Calculated properties

## 3R-AgGaO₂
SevenNet-0 (machine-learned potential) results
volume of the conventional unit cell (hexagonal axes): 150.6 Å³
number of atoms in the cell: 12

## NiMoO₃ (P1̄, No. 2)
r2SCAN+U results
volume of the conventional unit cell (Z = 2): 107.7 Å³

## ZrNb₃ (Cmmm, No. 65)
r2SCAN results
volume of the conventional unit cell (8 atoms): 153.3 Å³

## Li₄FeO₅ (I4/m, No. 87)
r2SCAN+U results
volume of the conventional unit cell: 165.4 Å³
number of atoms in the cell: 20